Computed values

Calculations on FrIrO3 (space group P63/mmc) with r2SCAN yield an Ir 5d partial density of states at the Fermi level per eV per Ir atom of 1.13 and an O 2p partial density of states at the Fermi level per eV per O atom of 0.38.
With r2SCAN, we obtain for Hf5Rh6Sc (space group Cmmm) a Sc 3d partial density of states at the Fermi level per eV per Sc atom of 0.60, a Hf 5d partial density of states at the Fermi level per eV per Hf atom of 0.76 and a Rh 4d partial density of states at the Fermi level per eV per Rh atom of 0.69.
With r²SCAN+rVV10, we obtain for La6P3S2Se (space group C2/m) a La 5d partial density of states at the Fermi level per eV per La atom of 0.55, a La 4f partial density of states at the Fermi level per eV per La atom of 0.092, a P 3p partial density of states at the Fermi level per eV per P atom of 0.063, a Se 4p partial density of states at the Fermi level per eV per Se atom of 0.061 and a S 3p partial density of states at the Fermi level per eV per S atom of 0.055.
With r2SCAN, we obtain for Au4P10Sn (space group R3m) an Au 5d partial density of states at the Fermi level per eV per Au atom of 0.017, a Sn 5s partial density of states at the Fermi level per eV per Sn atom of 0.031, a Sn 5p partial density of states at the Fermi level per eV per Sn atom of 0.020 and a P 3p partial density of states at the Fermi level per eV per P atom of 0.021.